DFT results

## SrZnNpO₅ (space group #15)
r2SCAN meta-GGA results
m_e* (3° from [001]): 1.9 m0
effective electron mass in the b direction: 13 m0
electron effective mass at 3° from the normal to the bc plane: 15 m0

## cubic barium fluoride, evaluated at temperature T = 300 K
r2SCAN meta-GGA results
lattice thermal conductivity: 8.0 W m-1 K-1
k_L (no isotope scattering): 8.0 W m-1 K-1
κ_lat (grain size 100 nm): 4.7 W m-1 K-1
phonon thermal diffusivity: 4.1 mm²/s
volumetric heat capacity at constant volume: 1.95 MJ/(m³ K)
heat-capacity-weighted anharmonic linewidth-to-frequency ratio in percent: 2.6
lab value: thermal conductivity 0.109 W/(cm K) (single crystal, 305 K)

## Ca₃Pd₂Ga₃Ge (space group #189)
r2SCAN meta-GGA results
enthalpy of formation: -0.63 eV atom⁻¹

## a-Si₀.₅₆Ca₀.₃₂Y₀.₁₂O₁.₆₂
r2SCAN+rVV10 results
remark: a learned potential made the glass
volumetric mass density: 3.04 g/cm^3

## La₂Pt₄Ga₃Sn (space group #115)
r2SCAN meta-GGA results
Im ε_inter at ħω = 3 eV: 7.1
Im ε_inter at ħω = 5 eV: 8.1

## Sr2InSi (space group C2)
r2SCAN meta-GGA results
lattice parameter a: 4.820 angstrom
unit-cell edge length b: 12.02 angstrom
lattice parameter c: 4.431 angstrom
crystal density: 4.117 g/cm^3
average nearest-neighbor distance: 3.071 angstrom
mean interatomic distance between indium and its 2 nearest neighbouring atoms: 2.753 angstrom

## Na₈GeAs₄ (space group #227), Al(Ge)
r2SCAN with HSE06 band edges results
remark: further charges may be stable
unpaired electron number in the q = 0 state: 1
unpaired electron number in the q = -1 state: 0.00

## Sr₂Ni₃PtGe₄ (space group #115)
r2SCAN meta-GGA results
elastic stiffness C11: 158 GPa
elastic stiffness C12: 41.2 GPa
elastic stiffness C13: 82.0 GPa
elastic stiffness C33: 141 GPa
elastic stiffness C44: 60.2 GPa
elastic stiffness C66: 21.5 GPa

## ZnInPS (space group R3m), (11-20) surface, ending in ZnInPS over ZnInPS
r2SCAN meta-GGA results
outward displacement of the outermost S atoms relative to the slab centre: -0.21 angstrom
outward displacement of the outermost In atoms relative to the slab centre: -0.35 angstrom
outward displacement of the outermost P atoms relative to the slab centre: 0.39 angstrom
outward displacement of the outermost Zn atoms relative to the slab centre: -0.58 angstrom

## Na2CaSiSe4 (space group I-42m)
HSE06 hybrid DFT results
crystal density: 3.359 g/cm^3
average nearest-neighbor distance: 2.512 angstrom
lattice parameter a: 7.646 angstrom
lattice parameter c: 7.274 angstrom
mean bond length between the Ca site and its 18 nearest neighbours: 3.786 angstrom

## CsNiMnCl₆ (space group #5)
r2SCAN+U+rVV10 shifted to the HSE06 gap results
n_∞: 1.82
electronic contribution to the dielectric constant: 3.33
real part of the complex refractive index at 589 nm: 1.97
optical anisotropy Δn in the long-wavelength limit: 0.221
Δn at 589 nm: 0.523
E_onset (direct absorption, α = 1/μm): 1.83 eV

## Ba2Au2Sn (space group Immm), -1.5% biaxial strain in the (100) plane
r2SCAN meta-GGA results
min. optical phonon freq. at Γ (imag. as negative): 52.13 1/cm

## ivsite (Na₃(HSO₄)(SO₄))
r2SCAN shifted to the HSE06 gap results
principal refractive index at 589 nm (axis inclined 47° to c): 1.49
principal refractive index at 589 nm (28° from a): 1.50
refractive index along the b axis at 589 nm: 1.50
lab value: refractive index 1.479 (at 589 nm, greatest principal value)

## Ti₂Co₃Si (space group #194)
r2SCAN meta-GGA results
intraband plasma frequency: 3.03 eV
√⟨v_F²⟩: 2.14 ×10⁵ m/s
ρ_0λ product: 12.2 ×10⁻¹⁶ Ω m²
ħω_p,min: 2.75 eV
largest principal plasma frequency: 3.52 eV
resistivity × MFP along the best axis: 9.00 ×10⁻¹⁶ Ω m²

## Ag₂F(011̄1)/InSb(110)
r2SCAN+rVV10 with HSE06 band edges results
remark: this method failed a lab check: a barrier's change between two metals on one substrate
E_c − E_F at the interface: -0.36 eV
E_F − E_v at the interface: 0.45 eV

## La₂Rh (space group #166)
r2SCAN meta-GGA results
normalized volume derivative of the magnetic moment, (V/M)(dM/dV): -0.90
bulk modulus: 20.0 GPa

## LiSrN (space group #131)
r2SCAN meta-GGA results
conduction-band density-of-states effective mass: 0.28 m0
effective conduction band density of states (300 K): 3.7e+18 per cm³
spacing of the two lowest CBs: 1.54 eV
hole effective mass: 1.6 m0
hole DOS effective mass: 1.9 m0
effective density of states in the valence band at 300 K: 6.4e+19 per cm³

## InGa2Te3 (space group C2/m), In vacancy
HSE06 hybrid DFT results
remark: further charges may be stable
E(+1/0) - E_VBM: 0.10 eV
E_CBM - E(+1/0): 1.52 eV
E(0/-1) - E_VBM: 0.19 eV
E_CBM - E(0/-1): 1.42 eV
E(-1/-3) - E_VBM: 1.49 eV
E_CBM - E(-1/-3): 0.12 eV

## Nb₁₂MoO₃₃ (space group #1)
r2SCAN meta-GGA results
wavenumber of the most intense infrared band: 737 1/cm
intensity of the strongest infrared line: 14051 km/mol
total intensity of the IR-active modes: 107919 km/mol
highest polar LO phonon frequency: 1009 1/cm

## Mg₅Si₂O₈F₂ (space group #14), evaluated at temperature T = 600 K
r2SCAN meta-GGA results
κ_L ∥ a (within one 100 nm grain): 3.6 W m-1 K-1
lattice thermal conductivity along the b axis within a single 100 nm grain: 4.7 W m-1 K-1
lattice thermal conductivity κ_L of an individual 100 nm crystallite along the c axis: 3.5 W m-1 K-1

## NaFe₂I₂Br₆ (space group #2)
r2SCAN+U+rVV10 shifted to the HSE06 gap results
n_∞: 2.04
electronic contribution to the dielectric constant: 4.18
real part of the complex refractive index at 589 nm: 2.42
optical anisotropy Δn in the long-wavelength limit: 0.293
Δn at 589 nm: 0.695
E_onset (direct absorption, α = 1/μm): 1.52 eV

## CaNiF₆ (space group #148)
r2SCAN+U results
Pugh's ratio B/G: 1.48
longitudinal speed of sound: 3.92 km s⁻¹
transverse elastic wave velocity v_t: 2.34 km s⁻¹
average elastic wave velocity v_m: 2.59 km s⁻¹
Debye characteristic temperature: 330 K
lower limit of lattice thermal conductivity: 0.88 W m-1 K-1

## L12 MnNi₃, uniaxially strained by -2% along [001]
HSE06 hybrid DFT results
magnetic moment per atom: 1.47 Bohr magnetons per atom
lab value: unstrained MnNi3 (Cu3Au type (L1_2), Pm-3m): saturation moment per atom 1.02 μB

## ScPtBe (space group #63)
r2SCAN meta-GGA results
magnetic moment per atom: 0.00 Bohr magnetons per atom

## RhPt₆In (space group #12)
r2SCAN meta-GGA results
electronic density of states N(E_F) with SO coupling: 1.04 per eV per atom

## LiEuSiO₄ (space group #14)
r2SCAN shifted to the HSE06 gap results
E_onset (direct absorption, α = 1/μm): 3.64 eV
calculated energy difference ΔE (absorption onset minus band gap): 0.08 eV
E_onset (direct absorption, α = 10/μm): 3.71 eV
direct optical absorption coefficient α at λ = 589 nm: 0.00 per μm
ideal solar cell efficiency for a 0.5 μm thick absorber with direct absorption only: 0.7 %

## Cr2RhPuO8 (space group Cmmm)
HSE06 hybrid DFT results
calculated direct band gap: 1.05 eV

## La3AgGeS7 (space group P63), (10-10) surface, ending in half a plane of Ag over S, from the bulk band edges
HSE06 hybrid DFT results
surface IP: 5.41 eV

## Mn5Rh6Ga (space group Immm)
r2SCAN meta-GGA results
minimum rhodium–gallium bond distance d_min: 2.59 angstrom
minimum manganese–rhodium bond distance d_min: 2.61 angstrom

## Rb₂LiAsO₄ (space group #36)
HSE06 hybrid DFT results
calculated bandgap energy: 5.67 eV

## InAl₂N₃ (space group #119), (001)-plane biaxial strain: -0.5%
MACE-MPA-0 (machine-learned potential) results
mean atomic volume: 12.1 A^3/atom

## TiTeF₈ (space group #4)
r2SCAN+rVV10 results
energy relative to competing phases: 8 meV atom⁻¹
E_coh per atom: 4.41 eV atom⁻¹